DFT results

Li₅ReO₆ (No. 12), substitutional sulfur on the oxygen site, site 4i at 0.27 0 0.73 by r2SCAN with HSE06 band edges (remark: further charges may be stable) → ZPL (h⁺ capture at q = 0) 1.85 eV, reorganisation energy λ for hole capture by a centre of charge 0 1.11 eV, mean energy of the phonons coupled to hole capture by a centre of charge 0 51 meV, S (Huang–Rhys, lower bound) for h⁺ capture at q = 0 21.9, classical NMP hole-capture barrier (initial charge state 0) 0.12 eV, PL peak position for radiative hole capture by the 0 charge state 0.74 eV
BiTa₂O₆F (No. 74), n-type carriers by HSE06 with spin–orbit coupling → S (300 K, doping 1e+18 cm⁻³) -460 μV K⁻¹, S (300 K, doping 1e+19 cm⁻³) -267 μV K⁻¹, S (300 K, doping 1e+20 cm⁻³) -109 μV K⁻¹, S (300 K, doping 1e+21 cm⁻³) -60 μV K⁻¹
CdCN₂ (No. 122), +1.5% biaxial strain in the (100) plane, other dimensions held by DFT-PBEsol → min. optical phonon freq. at Γ (imag. as negative) 35.77 cm-1
Fm3̄m Fe₃Al(110)/P4̄m2 AlGaAs₂(100) [zincblende (110)] by r2SCAN+rVV10 with HSE06 band edges (remark: this method failed a lab check: a barrier's change between two metals on one substrate) → n-SBH 0.56 eV, p-SBH 1.19 eV
La4NiIr (C2/m) by DFT-r2SCAN → product of resistivity and electron mean free path along the least favourable axis 27.1 ×10⁻¹⁶ Ω m², current spin polarization 1 %
InGaZnO₄ (No. 10), vacancy–gallium complex (V(Zn)–Ga(Zn)), an ordered alloy by DFT-HSE06 (remark: the host may rearrange around v_Zn(0)) → complex binding energy (neutral pair from neutral constituents, > 0 is attractive) 2.37 eV
Cs2Ge2Se5 (C2/c) by r2SCAN+rVV10 → energy above the convex hull 0.0 meV per atom, cohesion energy 3.42 eV/atom, mass per unit volume 4.28 g/cm³ [observed: Cs2Ge2Se5 (monoclinic): density = 4.26 g/cm³ (calculated from X-ray cell)]
Ho₃Pd₂Ga₉ (No. 71) by DFT-r2SCAN → Ho 5d partial density of states at the Fermi level per eV per Ho atom 0.30, Pd 4d partial density of states at the Fermi level per eV per Pd atom 0.13, Ga 4s partial density of states at the Fermi level per eV per Ga atom 0.031, Ga 4p partial density of states at the Fermi level per eV per Ga atom 0.090
Co₂P₂O₇ (No. 14) by r2SCAN+U → mean Bader charge on cobalt atoms 1.50 e, mean Bader charge on phosphorus atoms 3.91 e, mean Bader charge on oxygen atoms -1.54 e
monoclinic HfO₂, nitrogen–aluminum complex (N(O)–Al(Hf)) by DFT-HSE06 → complex binding energy (Al(Hf)′ + N(O)•••• → (Al(Hf)–N(O))•••, > 0 is attractive) 3.17 eV, complex binding energy (Al(Hf)′ + N(O)′ → (Al(Hf)–N(O))′′, > 0 is attractive) -0.32 eV
La₂YGaN (No. 123), neutral gallium antisite on the lanthanum site, 30-atom cell, from the pure elements by DFT (LDA) (remark: doubtful: it includes the strain energy of another functional's geometry) → formation enthalpy 2.4 eV
Cu₂InO₄ (No. 88) by r2SCAN and PBEsol+U → wavenumber ν̃ of the most intense IR line 497 cm-1, intensity of the strongest infrared line 1041 km/mol, IR intensity summed over all modes 2988 km/mol, frequency of the highest polar LO mode 639 cm-1